Computed values

| Formula | Symmetry | Case | Theory | Result |
|---|---|---|---|---|
| NbTaCu6Te8 | F-43m | temperature: 900, bands: hse06, carriers: electrons, doping: 19 | AMSET without the carriers' screening of phonons (r2SCAN's bands fitted to HSE06's, with spin-orbit coupling) | AMSET thermopower at n = 10¹⁹ cm⁻³ and T = 900 K -513 μV/K; AMSET power factor at 900 K and optimal electron doping 14.7 μW/(cm K²); (S²σ)_max along the best-performing axis (n-type, T = 900 K, AMSET) 14.7 μW/(cm K²); n-type power factor anisotropy at 900 K (AMSET, best-axis peak over worst-axis value at the same doping) 1.0; maximum figure of merit zT under electron doping at 900 K using an assumed lattice thermal conductivity 1.08 |
| CdTe2 | Pa-3 | temperature: 900, bands: hse06, carriers: electrons, doping: 19 | AMSET without the carriers' screening of phonons (r2SCAN's bands fitted to HSE06's, with spin-orbit coupling) | AMSET thermopower at n = 10¹⁹ cm⁻³ and T = 900 K -467 μV/K; AMSET power factor at 900 K and optimal electron doping 16.1 μW/(cm K²); (S²σ)_max along the best-performing axis (n-type, T = 900 K, AMSET) 16.1 μW/(cm K²); n-type power factor anisotropy at 900 K (AMSET, best-axis peak over worst-axis value at the same doping) 1.0; maximum figure of merit zT under electron doping at 900 K using an assumed lattice thermal conductivity 1.05 |
| Sn2BeMgAs4 | I-4 | - | AMSET without the carriers' screening of phonons (r2SCAN's bands fitted to HSE06's, with spin-orbit coupling) | AMSET thermopower at n = 10¹⁹ cm⁻³ and T = 900 K -345 μV/K; 1/τ_POP (electrons, pure crystal, 900 K) 47.3 per ps; ratio of POP to total scattering rate for electrons in the pristine crystal at T = 900 K 89 % |